Calculated properties

According to DFT (r2SCAN), Ni2SSe (I-4m2, tetragonal) has a cell volume of 545.5 Å³ and a number of formula units Z of 8.

At the PBEsol+D3 level, LiO (C2/m, monoclinic) shows a cell volume (8 atoms) of 69.09 Å³.

At the r2SCAN+rVV10 level, NaSr3TaO6 (R-3c, rhombohedral) shows a cell volume (hexagonal axes, 66 atoms) of 949.7 Å³.

At the r2SCAN+D3(BJ) level, Ni5AsTe2 (Fmmm, orthorhombic) shows a cell volume of 509.4 Å³ and a number of atoms in the cell of 32.

At the DFT (r2SCAN) level, Sr2NF (Fd-3m, cubic) shows a cell volume of 1206 Å³ and a number of atoms in the cell of 64.

At the DFT-PBEsol level, A15 Cr3Ge shows a cell volume of 92.88 Å³ and a number of atoms in the cell of 8.

According to r2SCAN+D4, TeF5 (P1, triclinic) has a cell volume of 191.2 Å³ and a number of atoms in the cell of 12.

According to PET-OMAD-S (machine-learned potential), YLaAl2Si2 (P-3m1, trigonal) has a cell volume of 126.0 Å³, a number of formula units Z of 1 and a volume per atom of 20.99 Å³.

According to MACE-MPA-0 (machine-learned potential), wurtzite MgO has a cell volume (Z = 2) of 48.44 Å³ and a volume per atom of 12.11 Å³.

At the DFT (r2SCAN) level, Ge3TiO8 (C2/m, monoclinic) shows a cell volume (24 atoms) of 231.3 Å³.

At the PET-MAD-S 1.6 (machine-learned potential) level, TiTaSi2 (Pmm2) shows a cell volume (Z = 1) of 60.91 Å³.

According to rVV10, IrBr3 (C2/m) has a cell volume (16 atoms) of 431.3 Å³ and a volume per atom of 26.95 Å³.

At the DFT (r2SCAN) level, CdSc22TcSe24S24 (P1) shows a cell volume of 1558 Å³, a number of atoms in the cell of 72 and a volume per atom of 21.64 Å³.

At the r2SCAN+rVV10 level, GdSiTe3 (R-3, rhombohedral) shows a cell volume (hexagonal axes) of 1007 Å³ and a number of atoms in the cell of 30.

According to MACE-MPA-0 (machine-learned potential), LiAg2Al3O6 (C2/m, monoclinic) has a cell volume of 267.2 Å³, a number of atoms in the cell of 24 and a volume per atom of 11.13 Å³.

According to DFT (r2SCAN), Au4InSn3 (P2/c) has a cell volume of 367.5 Å³ and a number of formula units Z of 2.

At the DFT-PBEsol level, VTaGe4 (Pmc2_1, orthorhombic) shows a cell volume (12 atoms) of 189.4 Å³ and a volume per atom of 15.78 Å³.

According to DFT (r2SCAN), Mn3N2 (R-3c, rhombohedral) has a cell volume (hexagonal axes) of 322.2 Å³ and a number of atoms in the cell of 30.

According to PET-OMAD-S (machine-learned potential), Au3Cu3Bi2 (Amm2, orthorhombic) has a cell volume (16 atoms) of 291.1 Å³.

At the r2SCAN+rVV10 level, Rb6In23Sb17 (P3, trigonal) shows a cell volume (46 atoms) of 1632 Å³ and a volume per atom of 35.47 Å³.

According to revPBE+D3(BJ), hcp Li (P6_3/mmc, hexagonal) has a cell volume of 34.38 Å³ and a number of atoms in the cell of 2.

According to DFT-PBEsol, Ta4Ni3 (P6/mmm, hexagonal) has a cell volume of 100.5 Å³ and a number of atoms in the cell of 7.

At the GFN1-xTB (tight binding) level, Al2AsP (P3m1, trigonal) shows a cell volume of 258.0 Å³ and a number of atoms in the cell of 12.

At the SevenNet-l3i5 (machine-learned potential) level, Sr2IrGaN (P4/mmm, tetragonal) shows a cell volume (Z = 1) of 115.9 Å³.